Calculated properties

Calculations on FrZnI3 (Cmc2_1) with PET-MAD-S 1.6+D3(BJ) (machine-learned potential) yield a cell volume V of 842.7 Å³ and a number of atoms in the cell of 20. Calculations on TiAg3 (P4/nmm) with r2SCAN yield a cell volume V of 137.8 Å³ and a number of atoms in the cell of 8. Calculations on TiZn7 (R-3m) with r2SCAN yield a cell volume (hexagonal axes, Z = 3) of 348.5 Å³ and a volume per atom of 14.52 Å³. With r2SCAN, we obtain for HfTe2 (hafnium(IV) telluride) (Fd-3m) a unit cell volume of 1538 Å³ and a number of formula units Z of 16. With r2SCAN+U, we obtain for Ti9W2O24 (C2/m) a cell volume V of 1683 Å³, a number of formula units Z of 4 and a volume per atom of 12.02 Å³. Calculations on fluorite-type strontium dichloride (Fm-3m) with LDA yield a unit cell volume (12 atoms) of 316.3 Å³ and a volume per atom of 26.36 Å³. With r2SCAN, we obtain for Ti3VSi2Ge2 (Pmmm) a unit cell volume of 118.5 Å³ and a number of formula units Z of 1. Calculations on Ca2Fe2O5 (dicalcium ferrite) (Pnma) with HSEsol yield a unit cell volume of 434.2 Å³ and a number of formula units Z of 4. Calculations on Sc5Si6 (Cmmm) with r2SCAN yield a volume of the unit cell of 390.7 Å³ and a number of atoms in the cell of 22. Calculations on Zr2CoFeIn (Cmmm) with PBE yield a conventional cell volume of 350.3 Å³ and a number of formula units Z of 4. With PET-MAD-S 1.6 (machine-learned potential), we obtain for RhIn2 (Fddd) a volume of the unit cell (Z = 16) of 942.4 Å³. With PBEsol, we obtain for Ta2NbWC4 (R3m) a cell volume (hexagonal axes) of 258.5 Å³, a number of formula units Z of 3 and a volume per atom of 10.77 Å³. With MEAM (force field), we obtain for rock-salt TiC (Fm-3m) a cell volume (Z = 4) of 86.35 Å³. With rigid-ion Morse (force field), we obtain for ZrO2 (zirconium(IV) oxide) (Pbca) a unit cell volume of 320.0 Å³ and a number of atoms in the cell of 24. With PET-OMat-S (machine-learned potential), we obtain for TiCoB2 (P2_1/c) a unit cell volume (Z = 4) of 146.9 Å³. Calculations on Cs4SrCaMg2Bi4 (Fmm2) with r2SCAN yield a unit cell volume (48 atoms) of 2075 Å³ and a volume per atom of 43.23 Å³. With r2SCAN+rVV10, we obtain for Tl2BiAuBr6 (P1) a cell volume V (Z = 1) of 333.6 Å³ and a volume per atom of 33.36 Å³. Calculations on Ti2Ir2Co2CdGa (P-4m2) with r2SCAN (remark: doubtful: the run may have ended in a false, metastable or unconverged electronic or spin state) yield a cell volume V of 111.4 Å³, a number of formula units Z of 1 and a volume per atom of 13.93 Å³. With r2SCAN, we obtain for Mg2TiRh5B2 (P4/mbm) a cell volume (20 atoms) of 258.8 Å³. Calculations on Cs3InCl6 (R-3) with HSE06 yield a volume of the conventional unit cell (hexagonal axes, Z = 3) of 1140 Å³ and a volume per atom of 37.99 Å³. Calculations on PbZrS3 (Pnma) with r2SCAN yield a cell volume of 492.4 Å³ and a number of atoms in the cell of 20. With r2SCANh, we obtain for SrFeN2 (P2_1) a cell volume V (16 atoms) of 235.4 Å³ and a volume per atom of 14.71 Å³. With rSCAN, we obtain for MnAl2 (P6/mmm) (remark: not the ground state) a cell volume (Z = 1) of 45.27 Å³. Calculations on A15 Nb3Pb (Pm-3n) with MACE-MPA-0 (a learned potential that was trained on PBE), at its own relaxed structure and not DFT's yield a cell volume V of 154.8 Å³ and a number of atoms in the cell of 8.